Computed values

formula, symmetry, theory, remark, result
SrCaZnBi2, Cmc21, r2SCAN+rVV10, -, volume of the conventional unit cell 615.6 Å³; number of formula units Z 4; volume per atom 30.78 Å³
TiSn3O8, C222, rigid-ion Morse (force field), -, conventional cell volume 306.3 Å³; number of atoms in the cell 24
MgSn3Zn2O6, P4mm, rev-vdW-DF2, -, unit cell volume 207.5 Å³; number of atoms in the cell 12
LaTaO4, P-4m2, MACE-MPA-0 (machine-learned potential), -, volume of the conventional unit cell (6 atoms) 75.77 Å³
HfTiCu4In2, P4/mmm, DFT (LDA), -, unit cell volume 116.7 Å³; number of formula units Z 1; volume per atom 14.59 Å³
CdCl2, R-3m, r2SCAN+rVV10, -, cell volume (hexagonal axes) 221.0 Å³; number of formula units Z 3
Li24B3As3(PO4)8, P321, r2SCAN+rVV10, -, volume of the conventional unit cell 763.7 Å³; number of formula units Z 1
BaB6, Pm-3m, DFT-PBEsol, -, conventional cell volume 76.31 Å³; number of formula units Z 1
CsSnH, P21/m, DFT-PBEsol, -, volume of the unit cell 193.1 Å³; number of atoms in the cell 6
RbNa2P, Fm-3m, DFT (LDA), -, volume of the unit cell (Z = 4) 369.1 Å³
ordered CuGaTe1.5Se0.5, C2, HSE06+D3, -, cell volume 398.4 Å³; number of atoms in the cell 16
Ga2Ge2O7, P21/c, r2SCANh, -, conventional cell volume 516.1 Å³; number of atoms in the cell 44
ScIn3N4, P-43m, AM05, -, conventional cell volume 123.6 Å³; number of formula units Z 1
Ti3AlN4, P3m1, PET-OMAD-S (machine-learned potential), -, volume of the unit cell 92.04 Å³; number of formula units Z 1
ordered Rb0.5Cs0.5HgAs, P-3m1, DFT-r2SCAN, -, cell volume (6 atoms) 202.6 Å³
NbMo, Fd-3m, PBEsol+SOC, -, unit cell volume (16 atoms) 260.2 Å³; volume per atom 16.26 Å³
ordered Mg0.4Cd0.6Te, R3m, PET-OMAD-S (machine-learned potential), -, unit cell volume (hexagonal axes) 1016 Å³; number of atoms in the cell 30; volume per atom 33.87 Å³
Sc2TcZn, Fm-3m, DFT-r2SCAN, -, unit cell volume 278.7 Å³; number of formula units Z 4
YGaPbSi, P4/mmm, r2SCAN+SOC, -, unit cell volume (Z = 2) 177.3 Å³; volume per atom 22.16 Å³
InSbSe2, R-3m, DFT (LDA), -, "conventional cell volume (hexagonal axes, 12 atoms) 302.0 Å³"
CsRbBi2H2, P1, MACE-MPA-0+D3(BJ) (machine-learned potential), doubtful, unit cell volume 191.2 Å³; number of formula units Z 1
Y4AgAu3Te2, Imm2, DFT-r2SCAN, -, unit cell volume 534.5 Å³; number of formula units Z 2; volume per atom 26.72 Å³
zinc blende CoN, -, MACE-MPA-0 (machine-learned potential), -, volume of the conventional unit cell 76.36 Å³; number of formula units Z 4
Ca3PbS4, Pm-3m, DFT-PBEsol, -, conventional cell volume 186.9 Å³; number of atoms in the cell 8
Nb2C, P-3m1, DFT-HSE06, -, unit cell volume (Z = 1) 41.69 Å³
ZnB2O4, C2/c, SevenNet-l3i5 (machine-learned potential), -, unit cell volume (Z = 4) 242.7 Å³; volume per atom 8.666 Å³
SnSi2O6, C222, rigid-ion Morse (force field), -, unit cell volume (Z = 2) 302.6 Å³
C2H8ClNOGe, P-1, HSE06+D3, -, unit cell volume 320.4 Å³; number of atoms in the cell 28; volume per atom 11.44 Å³
AgTiS2, C2/m, MACE-MPA-0 (machine-learned potential), -, cell volume 311.5 Å³; number of atoms in the cell 16
LiO2Cl, Cmcm, SevenNet-l3i5 (machine-learned potential), -, unit cell volume 247.3 Å³; number of formula units Z 4
TiGe4Te5, Cm, r2SCAN+D4, -, unit-cell volume (20 atoms) 548.8 Å³
HfAu, P4/nmm, r2SCANh, -, unit cell volume 77.00 Å³; number of formula units Z 2; volume per atom 19.25 Å³